Q: What does DFT-r2SCAN give for the (100) surface plane of Al$_{3}$CuPt$_{4}$ (space group Fmmm) (4.0 Å thick layer)?
A: The surface energy is 1.79 J m-2.

Q: What does PBEsol + SOC give for TiTaB2 (space group Amm2)?
A: The ħω_ph at 50% of cumulative ρ(77 K) is 20 meV.

Q: What does WC give for AuAg (space group P-6m2)?
A: The electronic DOS in a window of about ±0.2 eV centered on the Fermi energy is 0.302 states/eV per atom and the Fermi velocity averaged over the Fermi surface is 12.35 10⁵ m/s.

Task: estimate the DFT-r2SCAN result for RhWTa$_{4}$ (space group P4/mmm).
Answer: optical dielectric constant (real part, 633 nm) -7.5 and imaginary part of the dielectric constant at a wavelength of 633 nm 28

Task: estimate the r2SCAN+rVV10 with HSE06 band edges result for chlorine on the oxygen site in SrSeO$_{3}$ (space group P2$_{1}$/c) (site multiplicity 4, Wyckoff letter e, coordinates 0.35 -0.06 0.77).
Answer: unpaired-electron count n$_{unp}$ at a net charge of +1 0.00, unpaired-electron count n$_{unp}$ at a net charge of 0 1 and unpaired-electron count n$_{unp}$ at a net charge of -1 0.00

Task: estimate the DFT-r2SCAN result for Hg$_{3}$MgSTe$_{3}$ (space group Amm2).
Answer: formation energy from the elements -0.41 eV/atom

Task: estimate the DFT-r2SCAN result for La$_{5}$B$_{4}$N$_{9}$ (space group Pbcm).
Answer: hole effective mass along the c axis 1.8 m₀, effective hole mass parallel to a 3.6 m₀ and effective hole mass parallel to b 3.8 m₀

Task: estimate the DFT-r2SCAN result for Th6Mn23-type Fe$_{23}$Zr$_{6}$ (space group Fm$\bar{3}$m).
Answer: formation energy from the elements -0.13 eV/atom

Q: What does DFT-r2SCAN give for NbAlO$_{4}$ (space group C2/m)?
A: The rms displacement of Al along the a axis at 298 K is 0.070 Å, the square root of the b-axis mean-square displacement of Al at 298 K is 0.072 Å, the rms displacement of Al along c at 298 K is 0.064 Å, the rms displacement of Nb along the a axis at 298 K is 0.066 Å, the square root of the b-axis mean-square displacement of Nb at 298 K is 0.053 Å and the rms displacement of Nb along c at 298 K is 0.056 Å.

Q: What does DFT-r2SCAN give for Mn$_{31}$CdN$_{32}$ (space group I4/mmm)?
A: The largest site-resolved magnetic moment is 3.54 μB, the magnetization is 0.09 T, the abs(P(E$_{F}$)) is 3 % and the ferromagnetic stabilization energy relative to the lowest competing magnetic order is -116 meV per magnetic atom.

Q: What does r2SCAN+rVV10 give for PtPS$_{4}$ (space group P$\bar{1}$)?
A: The second-order elastic constant C$_{44}$ is 11.0 GPa, the second-order elastic constant C$_{55}$ is 17.4 GPa, the second-order elastic constant C$_{66}$ is 13.8 GPa, the second-order elastic constant C$_{14}$ is 9.7 GPa, the second-order elastic constant C$_{15}$ is -10.2 GPa and the second-order elastic constant C$_{16}$ is -7.2 GPa.

Task: estimate the DFT-r2SCAN result for Ga$_{5}$Cu$_{2}$Ti$_{5}$ (space group C2/m).
Answer: second-order elastic constant C$_{11}$ 224 GPa, second-order elastic constant C$_{12}$ 60.8 GPa, second-order elastic constant C$_{13}$ 70.2 GPa, second-order elastic constant C$_{22}$ 231 GPa, second-order elastic constant C$_{23}$ 109 GPa and second-order elastic constant C$_{33}$ 202 GPa

Task: estimate the DFT-r2SCAN result for ScCu8Zn4 (space group I4/mmm).
Answer: Im ε$_{inter}$ at ħω = 0.5 eV 110, Im ε$_{inter}$ at ħω = 0.75 eV 81, Im ε$_{inter}$ at ħω = 1 eV 51, Im ε$_{inter}$ at ħω = 1.25 eV 27, Im ε$_{inter}$ at ħω = 1.5 eV 18 and Im ε$_{inter}$ at ħω = 2 eV 11

Q: What does DFT-r2SCAN give for the (101) surface plane of Rh$_{2}$FeTi$_{3}$ (space group P4/mmm) (11.2 Å thick layer)?
A: The electronic DOS in a window of about ±0.2 eV centered on the Fermi energy is 0.708 states/eV per atom.

Task: estimate the r2SCAN+rVV10 result for Ag2U3Se8 (space group P-1).
Answer: V/N 28.1 Å³ per atom

Task: estimate the HSEsol result for a neutral sulfur vacancy (6-fold site) in YLa$_{6}$S$_{8}$ (space group I4/mmm) (30-atom host supercell).
Answer: electronic DOS in a window of about ±0.4 eV centered on the Fermi energy 0.317 states/eV per atom

Task: estimate the DFT-r2SCAN result for Sc2TiCo5B2 (space group P4/mbm).
Answer: bulk modulus 173 GPa

Task: estimate the r2SCAN+rVV10 result for In$_{2}$AgPo$_{3}$At (space group Cm).
Answer: Bader volume averaged over Ag sites 27.0 Å3, Bader volume averaged over In sites 27.1 Å3, Bader volume averaged over Po sites 45.7 Å3 and Bader volume averaged over At sites 52.6 Å3

Q: What does DFT-r2SCAN give for GaRhLaCa (space group Amm2)?
A: The density of states at the Fermi level is 0.67 per eV per atom.

Q: What does SevenNet-0 (machine-learned potential) give for Au$_{2}$TlRbI$_{4}$ (space group I222)?
A: The V/N is 45.8 Å³ per atom.

Q: What does DFT-r2SCAN give for Sr2H3F (space group Pmc21)?
A: The band gap E$_{g}$ neglecting spin-orbit coupling (r2SCAN) is 4.55 eV.

Q: What does DFT-r2SCAN give for AlZn$_{2}$Zr$_{3}$ (space group P4/mmm)?
A: The electron occupation of the 4d subshell per zirconium atom is 3.4, the occupied Zr 4d band center relative to the Fermi level is -1.73 eV, the electron occupation of the 3d subshell per zinc atom is 9.9, the occupied Zn 3d band center relative to the Fermi level is -7.26 eV, the electron occupation of the 3p subshell per aluminum atom is 2.3 and the occupied Al 3p band center relative to the Fermi level is -2.74 eV.

Task: estimate the DFT-r2SCAN result for MgInGa14 (space group Amm2).
Answer: ħω_p (intraband, unscreened) 7.55 eV, minimum unscreened ħω_p over polarizations 6.33 eV, lowest bulk plasmon energy 13.38 eV, plasmonic quality factor −ε$_{1}$/ε$_{2}$ at 633 nm 2.0, solar absorptance of an opaque sample 11 % and luminous transmittance T$_{lum}$ for a 10 nm thin film 9 %

Q: What does r2SCAN+rVV10 with HSE06 band edges give for antisite arsenic on the lithium sublattice in Li$_{2}$KAsSe$_{4}$ (space group I$\bar{4}$2m) (in the growth limit that most favours this defect) (remark: further charges may be stable)?
A: The defect formation energy E^f for a mid-gap Fermi level is 1.49 eV.